Simulation summary

Cs2Se3 in Cmc21 was studied in MACE-MPA-0 (machine-learned potential) (remark: doubtful: it relaxed to a cell whose proportions differ from the given one's by over 8%), where its unit-cell volume (Z = 4) equals 830.7 Å³.
NdAlGe in I41md was studied in DFT-r2SCAN, where its cell volume V equals 267.1 Å³ and its number of atoms in the cell equals 12.
Cu2Pt in #227 was studied in rMS-RPBEl, where its volume of the conventional unit cell equals 300.1 Å³ and its number of atoms in the cell equals 24.
Within SevenNet-0 (machine-learned potential), La2NiSn in #62 (remark: doubtful: it relaxed to a cell whose proportions differ from the given one's by over 8%) is found to have a conventional cell volume (Z = 4) of 452.8 Å³.
CoCuAl2 in #31 was studied in PET-OMat-S (machine-learned potential), where its cell volume V equals 100.7 Å³ and its number of atoms in the cell equals 8.
Within DFT-HSE06, Mg4AgAl in #97 is found to have a unit cell volume of 251.3 Å³ and a number of atoms in the cell of 12.
Within vdW-DF2, In5AlP5Sb in #156 is found to have a cell volume V of 347.8 Å³ and a number of formula units Z of 1.
Na4Au2SbAs in Amm2 was studied in PET-OMat-S (machine-learned potential), where its volume of the unit cell equals 399.5 Å³ and its number of formula units Z equals 2.